Simulation summary

Formula & Space group & measured & Method & Result \\
\hline
Ba2AgTe4 & P-4m2 & - & r2SCAN+rVV10 & distance to the convex hull 29 meV atom⁻¹; energy of cohesion 3.75 eV/atom; DOS at E_F 0.40 per eV per atom; bare electronic specific heat coefficient γ 6.65 mJ/(mol K²); D_calc 6.23 g/cc; formation enthalpy with spin-orbit coupling -1.235 eV/atom \\
Y₃N₂S & P3̄m1 & - & r2SCAN meta-GGA & distance to the convex hull 0.0 meV atom⁻¹; energy of cohesion 6.21 eV/atom; DOS at E_F 0.18 per eV per atom; bare electronic specific heat coefficient γ 2.52 mJ/(mol K²); D_calc 5.42 g/cc \\
4H-SiC & - & SiC (phase not stated): standard entropy 16.6 J/(mol K) (298 K) & r2SCAN meta-GGA & vibrational entropy at 50 K 0.2 J/(mol K); vibrational entropy at 100 K 1.4 J/(mol K); vibrational entropy at 200 K 7.8 J/(mol K); vibrational entropy at 298 K 16.2 J/(mol K); vibrational entropy at 600 K 40.4 J/(mol K); vibrational entropy at 1000 K 63.2 J/(mol K) \\
Ba3Sr4Ca & Immm & - & r2SCAN meta-GGA & distance to the convex hull 80 meV atom⁻¹; energy of cohesion 1.86 eV/atom; DOS at E_F 0.52 per eV per atom; bare electronic specific heat coefficient γ 9.76 mJ/(mol K²); D_calc 2.80 g/cc \\
Li-In compound LiIn & Fd3̄m & density 5.158 g/cm³ (single crystal, 293 K) & r2SCAN meta-GGA & distance to the convex hull 12 meV atom⁻¹; energy of cohesion 2.35 eV/atom; DOS at E_F 0.16 per eV per atom; bare electronic specific heat coefficient γ 0.74 mJ/(mol K²); D_calc 5.08 g/cc \\
CuTe3 & R-3m & - & r2SCAN+rVV10 & distance to the convex hull 87 meV atom⁻¹; energy of cohesion 2.86 eV/atom; DOS at E_F 0.49 per eV per atom; bare electronic specific heat coefficient γ 4.64 mJ/(mol K²); D_calc 7.40 g/cc; formation enthalpy with spin-orbit coupling 0.052 eV/atom \\
Mg3IrSn3 & P63/mmc & - & r2SCAN meta-GGA & distance to the convex hull 94 meV atom⁻¹; energy of cohesion 3.37 eV/atom; DOS at E_F 0.25 per eV per atom; bare electronic specific heat coefficient γ 4.06 mJ/(mol K²); D_calc 6.91 g/cc; formation enthalpy with spin-orbit coupling -0.214 eV/atom \\
Mg-Cu-Ga compound Mg₂Cu₂Ga & Immm & - & r2SCAN meta-GGA & distance to the convex hull 44 meV atom⁻¹; energy of cohesion 2.99 eV/atom; DOS at E_F 0.28 per eV per atom; bare electronic specific heat coefficient γ 3.25 mJ/(mol K²); D_calc 5.07 g/cc \\